## monoclinic WTaCa₂O₆ (space group P2₁/c, monoclinic)
r2SCAN+U results
magnitude of the Ta quadrupole coupling constant: 364 MHz
max. NQR freq. (Ta): 71.6 MHz
electric field gradient (EFG) Vzz at tungsten nuclei: -3.86 ×10²¹ V/m²
ηQ(W): 0.68